DFT results

Q: What does PBEsol+DMFT give for Co5Si3 (Cmmm, orthorhombic)?
A: The electronic heat capacity coefficient is 21.304 mJ/(mol K²).

Task: estimate the PBEsol result for PbCaSSe (R3m, rhombohedral).
Answer: wavenumber of the lowest-lying optical phonon at the Brillouin zone centre (negative if imaginary) 69.30 cm⁻¹, isotropically averaged linear thermal expansion coefficient (TEC) at room temperature 15.67 ×10⁻⁶ K⁻¹, linear thermal expansion coefficient perpendicular to the c axis at room temperature 16.93 ×10⁻⁶ K⁻¹, CTE ∥ c at room temperature 13.14 ×10⁻⁶ K⁻¹, Grüneisen constant γ at room temperature 1.700 and C_p at room temperature 98.12 J/(mol K)